Calculated properties

orthorhombic VPSe (Immm, No. 71) by DFT-PBEsol → volume of the conventional unit cell (Z = 4) 179.1 Å³
Zr3TiN2 (Amm2) by DFT (r2SCAN) → volume of the unit cell 182.0 Å³, number of formula units Z 2, volume per atom 15.16 Å³